DFT results

* Ca2 La1 Mo1 O6 (P21/c): r²SCAN+U main component Vzz of the EFG tensor at Ca -3.52 ×10²¹ V/m², calcium electric field gradient (EFG) asymmetry parameter 0.88, magnitude of the Ca quadrupole coupling constant 3.47 MHz, highest-frequency Ca NQR line 0.681 MHz, main component Vzz of the EFG tensor at La -13.5 ×10²¹ V/m², lanthanum electric field gradient (EFG) asymmetry parameter 0.60
* Cd1 Cu2 S1 Se3 Si1 (Cm): r²SCAN main component Vzz of the EFG tensor at Cu -1.41 ×10²¹ V/m², copper electric field gradient (EFG) asymmetry parameter 0.35, magnitude of the Cu quadrupole coupling constant 7.53 MHz, highest-frequency Cu NQR line 3.84 MHz, main component Vzz of the EFG tensor at Cd 6.74 ×10²¹ V/m², cadmium electric field gradient (EFG) asymmetry parameter 0.11
* Ba3 Na1 Nb1 O6 (R-3c): r²SCAN main component Vzz of the EFG tensor at Na -1.68 ×10²¹ V/m², sodium electric field gradient (EFG) asymmetry parameter 0.00, magnitude of the Na quadrupole coupling constant 4.23 MHz, highest-frequency Na NQR line 2.12 MHz, main component Vzz of the EFG tensor at Ba -12.4 ×10²¹ V/m², barium electric field gradient (EFG) asymmetry parameter 0.59
* BaCaAg2Zn2 (P-3m1): r²SCAN main component Vzz of the EFG tensor at Ba -6.88 ×10²¹ V/m², barium electric field gradient (EFG) asymmetry parameter 0.00, magnitude of the Ba quadrupole coupling constant 39.2 MHz, highest-frequency Ba NQR line 19.6 MHz, main component Vzz of the EFG tensor at Ca 0.86 ×10²¹ V/m², calcium electric field gradient (EFG) asymmetry parameter 0.00
* Y2BiAs (R-3m): r²SCAN+rVV10 main component Vzz of the EFG tensor at As -1.26 ×10²¹ V/m², arsenic electric field gradient (EFG) asymmetry parameter 0.00, magnitude of the As quadrupole coupling constant 9.48 MHz, highest-frequency As NQR line 4.74 MHz
* Cd1 O6 Ru1 Sr2 (C2/m): r²SCAN main component Vzz of the EFG tensor at Ru 3.92 ×10²¹ V/m², ruthenium electric field gradient (EFG) asymmetry parameter 0.46, magnitude of the Ru quadrupole coupling constant 43.6 MHz, highest-frequency Ru NQR line 12.6 MHz
* V2O3 (C2/c): r²SCAN+U main component Vzz of the EFG tensor at V -6.27 ×10²¹ V/m², vanadium electric field gradient (EFG) asymmetry parameter 0.55, magnitude of the V quadrupole coupling constant 7.89 MHz, highest-frequency V NQR line 1.64 MHz
* As2 Cs1 P1 Rb1 (Fmmm): r²SCAN+rVV10 main component Vzz of the EFG tensor at P -7.15 ×10²¹ V/m², phosphorus electric field gradient (EFG) asymmetry parameter 0.88
* CuMg4Al9Si9O36 (P2): r²SCAN main component Vzz of the EFG tensor at Cu 7.19 ×10²¹ V/m², copper electric field gradient (EFG) asymmetry parameter 0.24, magnitude of the Cu quadrupole coupling constant 38.2 MHz, highest-frequency Cu NQR line 19.3 MHz
* Co1 Te2 (P63mc): r²SCAN+rVV10 main component Vzz of the EFG tensor at Co 1.40 ×10²¹ V/m², cobalt electric field gradient (EFG) asymmetry parameter 0.04, magnitude of the Co quadrupole coupling constant 14.2 MHz, highest-frequency Co NQR line 3.05 MHz
* YPd7 (Fm-3m): r²SCAN main component Vzz of the EFG tensor at Y 0.00 ×10²¹ V/m²
* Co5CuAl6 (Cmmm): r²SCAN main component Vzz of the EFG tensor at Cu -0.82 ×10²¹ V/m², copper electric field gradient (EFG) asymmetry parameter 0.12, magnitude of the Cu quadrupole coupling constant 4.37 MHz, highest-frequency Cu NQR line 2.19 MHz
* Cu1 Ru4 Zr5 (P4/mmm): r²SCAN main component Vzz of the EFG tensor at Cu 0.91 ×10²¹ V/m², copper electric field gradient (EFG) asymmetry parameter 0.00, magnitude of the Cu quadrupole coupling constant 4.87 MHz, highest-frequency Cu NQR line 2.43 MHz
* K5NaBr6 (C2/m): r²SCAN+rVV10 main component Vzz of the EFG tensor at Na -0.038 ×10²¹ V/m², sodium electric field gradient (EFG) asymmetry parameter 0.22, magnitude of the Na quadrupole coupling constant 0.095 MHz, highest-frequency Na NQR line 0.048 MHz
* Br1 I2 Tl3 (Immm): r²SCAN+rVV10 main component Vzz of the EFG tensor at I 1.09 ×10²¹ V/m², iodine electric field gradient (EFG) asymmetry parameter 0.46, magnitude of the I quadrupole coupling constant 18.2 MHz, highest-frequency I NQR line 5.26 MHz, main component Vzz of the EFG tensor at Br -1.44 ×10²¹ V/m², bromine electric field gradient (EFG) asymmetry parameter 0.91
* ZrNbSi2 (Pmc21): r²SCAN main component Vzz of the EFG tensor at Zr -1.95 ×10²¹ V/m², zirconium electric field gradient (EFG) asymmetry parameter 0.60, magnitude of the Zr quadrupole coupling constant 8.30 MHz, highest-frequency Zr NQR line 2.34 MHz, main component Vzz of the EFG tensor at Nb -3.60 ×10²¹ V/m², niobium electric field gradient (EFG) asymmetry parameter 0.46
* defect stannite CdIn2Te4: r²SCAN+rVV10 main component Vzz of the EFG tensor at Cd 1.15 ×10²¹ V/m², cadmium electric field gradient (EFG) asymmetry parameter 0.00, main component Vzz of the EFG tensor at In -0.80 ×10²¹ V/m², indium electric field gradient (EFG) asymmetry parameter 0.00, magnitude of the In quadrupole coupling constant 15.0 MHz, highest-frequency In NQR line 2.50 MHz
* Br8 V3 (R-3m): r²SCAN+U+rVV10 main component Vzz of the EFG tensor at V -3.13 ×10²¹ V/m², vanadium electric field gradient (EFG) asymmetry parameter 0.01, magnitude of the V quadrupole coupling constant 3.94 MHz, highest-frequency V NQR line 0.843 MHz
* I7 Se1 Ta3 (P63mc): r²SCAN+rVV10 main component Vzz of the EFG tensor at Ta -19.6 ×10²¹ V/m², tantalum electric field gradient (EFG) asymmetry parameter 0.05, magnitude of the Ta quadrupole coupling constant 1503 MHz, highest-frequency Ta NQR line 322 MHz, main component Vzz of the EFG tensor at Se -0.99 ×10²¹ V/m², selenium electric field gradient (EFG) asymmetry parameter 0.00
* Ga2 Nb2 V1 (P4/mbm): r²SCAN main component Vzz of the EFG tensor at Nb 1.51 ×10²¹ V/m², niobium electric field gradient (EFG) asymmetry parameter 0.44, magnitude of the Nb quadrupole coupling constant 11.7 MHz, highest-frequency Nb NQR line 1.91 MHz, main component Vzz of the EFG tensor at V 1.30 ×10²¹ V/m², vanadium electric field gradient (EFG) asymmetry parameter 0.00
* LaRh2Zn3 (P6/mmm): r²SCAN main component Vzz of the EFG tensor at La 24.8 ×10²¹ V/m², lanthanum electric field gradient (EFG) asymmetry parameter 0.00, magnitude of the La quadrupole coupling constant 123 MHz, highest-frequency La NQR line 26.5 MHz, main component Vzz of the EFG tensor at Rh 2.30 ×10²¹ V/m², rhodium electric field gradient (EFG) asymmetry parameter 0.00
* Hg1 Li3 Sb4 Sr2 (P-4m2): r²SCAN+rVV10 main component Vzz of the EFG tensor at Sr -1.59 ×10²¹ V/m², strontium electric field gradient (EFG) asymmetry parameter 0.98, magnitude of the Sr quadrupole coupling constant 11.7 MHz, highest-frequency Sr NQR line 1.79 MHz
* Mo1 O6 Sc1 W1 (P-31c): r²SCAN+U main component Vzz of the EFG tensor at Sc 2.24 ×10²¹ V/m², scandium electric field gradient (EFG) asymmetry parameter 0.00, magnitude of the Sc quadrupole coupling constant 11.9 MHz, highest-frequency Sc NQR line 2.56 MHz, main component Vzz of the EFG tensor at W 7.70 ×10²¹ V/m², tungsten electric field gradient (EFG) asymmetry parameter 0.00
* Ca1 H7 Na5 (Cmcm): r²SCAN main component Vzz of the EFG tensor at Ca -2.52 ×10²¹ V/m², calcium electric field gradient (EFG) asymmetry parameter 0.37, magnitude of the Ca quadrupole coupling constant 2.48 MHz, highest-frequency Ca NQR line 0.525 MHz
* SrZrBi2 (R-3m): r²SCAN+rVV10 main component Vzz of the EFG tensor at Sr -0.04 ×10²¹ V/m², strontium electric field gradient (EFG) asymmetry parameter 0.00, magnitude of the Sr quadrupole coupling constant 0.330 MHz, highest-frequency Sr NQR line 0.055 MHz, main component Vzz of the EFG tensor at Zr -2.68 ×10²¹ V/m², zirconium electric field gradient (EFG) asymmetry parameter 0.00
* At1 Br4 Tl1 (C2/c): r²SCAN+rVV10 main component Vzz of the EFG tensor at Tl -2.69 ×10²¹ V/m², thallium electric field gradient (EFG) asymmetry parameter 0.89, main component Vzz of the EFG tensor at At 380 ×10²¹ V/m², astatine electric field gradient (EFG) asymmetry parameter 0.01
* Na1 Pm1 Se2 (R-3m): r²SCAN+rVV10 main component Vzz of the EFG tensor at Na -0.022 ×10²¹ V/m², sodium electric field gradient (EFG) asymmetry parameter 0.00, magnitude of the Na quadrupole coupling constant 0.056 MHz, highest-frequency Na NQR line 0.028 MHz, main component Vzz of the EFG tensor at Se -0.064 ×10²¹ V/m², selenium electric field gradient (EFG) asymmetry parameter 0.00
* Ge6 Ru7 Sc4 (Im-3m): r²SCAN main component Vzz of the EFG tensor at Sc 5.69 ×10²¹ V/m², scandium electric field gradient (EFG) asymmetry parameter 0.00, magnitude of the Sc quadrupole coupling constant 30.3 MHz, highest-frequency Sc NQR line 6.48 MHz, main component Vzz of the EFG tensor at Ge 0.97 ×10²¹ V/m², germanium electric field gradient (EFG) asymmetry parameter 0.00
* Ba4RhSbO8 (Cmmm): r²SCAN main component Vzz of the EFG tensor at Rh -12.4 ×10²¹ V/m², rhodium electric field gradient (EFG) asymmetry parameter 0.01, main component Vzz of the EFG tensor at Sb -10.7 ×10²¹ V/m², antimony electric field gradient (EFG) asymmetry parameter 0.02, magnitude of the Sb quadrupole coupling constant 140 MHz, highest-frequency Sb NQR line 42.1 MHz
* Ca1 Cd1 F8 U1 (I-4m2): r²SCAN+U main component Vzz of the EFG tensor at F -3.77 ×10²¹ V/m², fluorine electric field gradient (EFG) asymmetry parameter 0.95
* alpha-Mg4B2S6O25: r²SCAN main component Vzz of the EFG tensor at B -0.89 ×10²¹ V/m², boron electric field gradient (EFG) asymmetry parameter 0.00, magnitude of the B quadrupole coupling constant 0.878 MHz, highest-frequency B NQR line 0.439 MHz, main component Vzz of the EFG tensor at S 2.46 ×10²¹ V/m², sulfur electric field gradient (EFG) asymmetry parameter 0.53
* RbCuPdF5 (Imma): r²SCAN+U main component Vzz of the EFG tensor at Rb 5.18 ×10²¹ V/m², rubidium electric field gradient (EFG) asymmetry parameter 0.57, magnitude of the Rb quadrupole coupling constant 16.7 MHz, highest-frequency Rb NQR line 8.80 MHz, main component Vzz of the EFG tensor at Cu 29.8 ×10²¹ V/m², copper electric field gradient (EFG) asymmetry parameter 0.05